Calculated properties

1. Ba2ZnS3 in Pnma: PET-OMat-S (machine-learned potential) unit-cell volume (Z = 4) 660.7 Å³, volume per atom 27.53 Å³
2. Ir-Pt-Cu compound IrPtCu in #129: MACE-MPA-0 (machine-learned potential) conventional cell volume (6 atoms) 84.38 Å³
3. inverse spinel MgGa2O4 in #74: SevenNet-l3i5 (machine-learned potential) unit cell volume 294.2 Å³, number of atoms in the cell 28
4. HfWSi2C4 in #156: DFT (PBEsol) volume of the unit cell 97.10 Å³, number of atoms in the cell 8, volume per atom 12.14 Å³
5. Ca2STe in R-3m: PBEsol+D3(BJ) unit cell volume (hexagonal axes) 307.5 Å³, number of atoms in the cell 12
6. cesium tin bromide (CsSnBr3) in #167: HSE06 hybrid DFT unit-cell volume (hexagonal axes) 1196 Å³, number of formula units Z 6
7. Tl8Si3Te3Se7 in #2: r2SCAN+rVV10 unit cell volume 1310 Å³, number of formula units Z 2
8. lead chromium oxide (PbCrO4) in #141: DFT (PBE) unit cell volume 391.7 Å³, number of formula units Z 4, volume per atom 16.32 Å³
9. UH4C8O6 in #2: r2SCAN+rVV10 volume of the unit cell 217.7 Å³, number of formula units Z 1
10. PbTiO3 in P4mm: DFT (PBE) (remark: doubtful: it relaxed to a cell whose proportions differ from the given one's by over 8%) cell volume 70.27 Å³, number of atoms in the cell 5
11. Pd-Zn compound PdZn7 in #225: optB86b-vdW cell volume 454.4 Å³, number of formula units Z 4
12. BaCO3 in Pmmn: r2SCAN meta-GGA unit cell volume (Z = 2) 133.0 Å³, volume per atom 13.30 Å³